DFT results

We ran hybrid DFT (HSE06) on HfPdGa (P-62m) and found that its formation energy is -0.84 eV/atom.

We ran DFT (PBEsol) on ZnSc₄Ge₃O₄ (P-4m2) and found that its formation energy is -2.13 eV/atom.